{"compound": "Zr2BeN", "space_group": "Cmcm", "method": "r²SCAN", "conventional cell volume (16 atoms) [Å³]": 223.7}
{"compound": "Si19As4", "space_group": "P3m1, trigonal", "method": "r²SCANh", "cell volume V (23 atoms) [Å³]": 474.7, "volume per atom [Å³]": 20.64}
{"compound": "La2MgCu3Zn4", "space_group": "P-4m2, tetragonal", "method": "r²SCAN", "cell volume (Z = 1) [Å³]": 191.8}
{"compound": "Mo4Te5Se3", "space_group": "Pm, monoclinic", "method": "r²SCAN+rVV10", "unit cell volume [Å³]": 291.7, "number of formula units Z": 1}
{"compound": "Gd3CuO6", "space_group": "P-1, triclinic", "method": "GGA-PBEsol", "conventional cell volume (20 atoms) [Å³]": 261.8, "volume per atom [Å³]": 13.09}
{"compound": "TiMo", "space_group": "Pm-3m, cubic", "method": "GGA-PBEsol", "unit cell volume (2 atoms) [Å³]": 30.52}
{"compound": "Mg3CdO4", "space_group": "R-3m", "method": "r²SCAN", "unit cell volume (hexagonal axes, 24 atoms) [Å³]": 245.1, "volume per atom [Å³]": 10.21}
{"compound": "MgZnS2", "space_group": "I-42d, tetragonal", "method": "r²SCAN", "unit cell volume [Å³]": 337.6, "number of formula units Z": 4}
{"compound": "CoNiGeSi", "space_group": "Pmn2_1, orthorhombic", "method": "PET-OMat-S (machine-learned potential)", "unit cell volume (Z = 2) [Å³]": 101.5}
{"compound": "NaCaMnO4", "space_group": "Cmcm", "method": "r²SCAN+U", "unit cell volume [Å³]": 380.5, "number of formula units Z": 4}
{"compound": "NbAg7", "space_group": "Im-3m, cubic", "method": "PET-MAD-S 1.6 (machine-learned potential)", "volume of the unit cell (16 atoms) [Å³]": 281.0}
{"compound": "ScLuF6", "space_group": "P2/m, monoclinic", "method": "LAK", "volume of the unit cell [Å³]": 102.5, "number of atoms in the cell": 8}